{"compound": "orthorhombic Y₂NiGa₃", "space_group": "Pmm2, orthorhombic", "method": "r²SCAN", "absorption of a small sphere in water (400 to 700 nm) [μm²/μm³]": 21, "absorption of a small sphere in water (700 to 1350 nm) [μm²/μm³]": 5.6}
{"compound": "Pd4PtZn5", "space_group": "P4/mmm", "method": "r²SCAN", "absorption of a small sphere in water (400 to 700 nm) [μm²/μm³]": 24, "absorption of a small sphere in water (700 to 1350 nm) [μm²/μm³]": 5.2}
{"compound": "hexagonal YTi₅", "space_group": "P-62m, hexagonal", "method": "r²SCAN", "absorption of a small sphere in water (400 to 700 nm) [μm²/μm³]": 13, "absorption of a small sphere in water (700 to 1350 nm) [μm²/μm³]": 4.2}
{"compound": "Sc2NiS", "space_group": "Cmcm", "method": "r²SCAN", "absorption of a small sphere in water (400 to 700 nm) [μm²/μm³]": 22, "absorption of a small sphere in water (700 to 1350 nm) [μm²/μm³]": 7.6}